formula & symmetry & case & functional & remark & result \\
\hline
BaLaZn2 & P4/mmm & - & DFT (r2SCAN) & - & log moment slope with log volume 0.62; hydrostatic bulk modulus 34.1 GPa \\
Ti3Rh2Pt2 & C2/m & - & DFT (r2SCAN) & - & formation energy -0.90 eV per atom \\
V5Mo4Re & P4/mmm & - & DFT (r2SCAN) & - & plasma frequency 6.84 eV; rms Fermi velocity 6.97 ×10⁵ m/s; resistivity times mean free path 7.92 ×10⁻¹⁶ Ω m²; lowest plasma frequency 6.10 eV; highest plasma frequency 7.18 eV; resistivity times mean free path along best axis 7.17 ×10⁻¹⁶ Ω m² \\
Ta3Pt4Cu & Pmmm & - & hybrid DFT (HSE06) & - & bulk modulus 252 GPa \\
MgHgTe2 & P-4m2 & - & hybrid DFT (HSE06) & - & computed least direct gap 1.41 eV; computed band gap with spin-orbit coupling 1.13 eV; computed least direct gap with spin-orbit coupling 1.13 eV \\
Ba5NbN5 & Pbcm & - & DFT (r2SCAN) & - & mean Bader basin volume (Ba) 26.6 Å³; mean Bader basin volume (Nb) 12.8 Å³; mean Bader basin volume (N) 19.7 Å³ \\
CdZnS2 & Pmm2 & - & hybrid DFT (HSE06) & - & computed widest gap near the Fermi level 2.510 eV; computed gap between filled and empty levels 2.510 eV \\
Pb4Fe3O8Cl & P4/mmm & - & r²SCAN+U & has imaginary modes & most imaginary phonon frequency -188 cm-1; highest phonon frequency 729 cm-1 \\
orthorhombic cesium lead tribromide & - & - & r²SCAN shifted to the HSE06 gap + SOC & - & refractive index at 589 nm (along a) 2.32; refractive index at 589 nm (along b) 2.45; refractive index at 589 nm (along c) 2.27 \\
Sr3TaP3O & Pnma & at 600 K & r²SCAN+rVV10 & - & lattice thermal conductivity 2.1 W/(m K); isotopically pure lattice thermal conductivity 2.1 W/(m K); lattice thermal conductivity in 100 nm grains 1.4 W/(m K); lattice thermal diffusivity 1.4 mm²/s; isochoric heat capacity 1.54 MJ/(m³ K); heat capacity weighted anharmonic linewidth percent of frequency 4.0 \\
Rb4PaNp3S8 & R-3m & - & r²SCAN+rVV10 & - & resistivity times mean free path along worst axis 130 ×10⁻¹⁶ Ω m²; spin polarisation of current 100 % \\
CaCo2RhSi2 & Imma & - & DFT (r2SCAN) & - & unscreened plasma energy of free electrons 3.54 eV; least unscreened plasma energy over polarisations 2.06 eV; lowest plasmon 18.97 eV; plasmonic quality −ε1/ε2 at 633 nm 0.04; sunlight absorbed by an opaque piece 47 %; daylight through a 10 nm film 30 % \\
K6Co2O7 & P21/c & - & r²SCAN+U & - & mean Bader basin volume (K) 20.2 Å³; mean Bader basin volume (Co) 9.1 Å³; mean Bader basin volume (O) 18.5 Å³ \\
Rb3Sc2TiTe6 & C2/m & - & r²SCAN+rVV10 & - & band centre from the valence band top (filled shells, Te 5s) -10.75 eV; electrons per atom (filled shells, Te 5p) 4.9; band centre from the valence band top (filled shells, Te 5p) -2.38 eV \\
Sb2AsS4Cl & C2/m & - & r²SCAN+rVV10 & - & energy above hull 50 meV/atom; cohesive energy 3.14 eV/atom; density 4.20 g/cm³; formation energy with spin-orbit coupling -0.353 eV/atom \\
NbS2 & R-3m & -1.5% biaxial strain in the (0001) plane & r²SCAN+D3(BJ) & - & strain normal to the (0001) plane 0.604 % \\
Tm3Al2 & P42/mnm & - & DFT (r2SCAN) & - & plasma frequency 1.26 eV; rms Fermi velocity 1.57 ×10⁵ m/s; resistivity times mean free path 53.5 ×10⁻¹⁶ Ω m²; lowest plasma frequency 1.25 eV; highest plasma frequency 1.26 eV; resistivity times mean free path along best axis 53.0 ×10⁻¹⁶ Ω m² \\
BaLa2In2Se7 & Pbam & - & PBE0 & - & volume 27.9 Å³ per atom \\
MgZrRhAl & F-43m & - & DFT (r2SCAN) & - & powder d 79.2 pm/V; largest d with pump and harmonic polarised alike 108 pm/V; refractive index 4.517; Miller ratio 0.011 pm/V \\
Sc0.75Mg0.25Ni2Sn & Fm-3m & random alloy & DFT (r2SCAN) & - & mean nearest neighbour distances (Sc–Ni) 2.68 Å; mean nearest neighbour distances (Mg–Ni) 2.68 Å \\
Rb2MnSnI6 & R-3 & - & r²SCAN+U+rVV10 & - & sizes of spin moments (with spin-orbit coupling, Mn) 4.60 μB \\
Er2O2(CN2) & P-3m1 & - & GW (G₀W₀@r²SCAN) & 4f levels left out & computed least direct gap 6.02 eV; quasiparticle weight at valence top 0.80; quasiparticle weight at conduction bottom 0.86 \\
Fe2IrPt & I4/mmm & - & DFT (r2SCAN) & - & reflectance (450 nm) 67 %; reflectance (550 nm) 67 %; reflectance (633 nm) 64 %; reflectance (650 nm) 63 % \\
Ca2ScOsO6 & P21/c & - & HISS & not the ground state & largest spin moment on one atom 1.771 μB \\